AuAl2 (C1) at Al richness 1 was studied in VASP (PBEsol), where its contribution of the dominant facets to the total surface area equals 48.4 %.